Computed values

Compound, Symmetry, Method, Unit-cell volume [Å³], Number of formula units Z
Ag2HgSiSe4, Pmn21, DFT-r2SCAN, 412.8, 2